compound  space group  case  theory  remark  (-/2-) defect level above the top of the valence band [eV]  (-/2-) defect level below the bottom of the conduction band [eV]
BaTe2O6  Cmcm, #63  barium monovacancy  r²SCAN with HSE06 band edges  further charges may be stable  1.03  2.30